| Compound | Space group | Theory | Result |
|---|---|---|---|
| SnSi$_3$Ge$_4$ | P$\bar{4}$3m | MACE-MPA-0 (machine-learned potential) | unit-cell volume 185.6 Å³; number of formula units Z 1 |
| LaCe$_2$In$_2$ | Imm2 | PET-OMat-S (machine-learned potential) | unit cell volume (10 atoms) 304.5 Å³; volume per atom 30.45 Å³ |
| Ga$_5$AlP$_6$ | P1 | PBEsol | unit-cell volume 241.7 Å³; number of formula units Z 1 |
| Nb$_2$Co | I4/mcm | optB88-vdW | unit cell volume (Z = 4) 187.0 Å³ |
| Pd$_6$AuLi | P4/mmm | HISS+SOC | unit cell volume (Z = 1) 119.4 Å³ |
| Sr4AsNbO8 | C2/m | PBE | unit cell volume 426.9 Å³; number of formula units Z 2; volume per atom 15.25 Å³ |
| In$_3$NAs$_2$ | I$\bar{4}$m2 | PET-OMAD-S (machine-learned potential) | volume of the conventional unit cell (12 atoms) 280.0 Å³; volume per atom 23.33 Å³ |
| Mg2CdZnS4 | Pmn21 | r²SCAN+rVV10 | unit cell volume 356.2 Å³; number of atoms in the cell 16 |
| hcp Ta | - | LDA | cell volume V (2 atoms) 35.23 Å³ |
| Cu$_2$CdIn$_2$Se$_5$ | Cm | r²SCANh | unit cell volume 506.0 Å³; number of formula units Z 2; volume per atom 25.30 Å³ |
| Ni3CoInBi | P-6m2 | HISS+SOC | cell volume 82.71 Å³; number of atoms in the cell 6 |
| ScAlN$_2$ | P2/m | AM05 | unit cell volume 117.7 Å³; number of formula units Z 3 |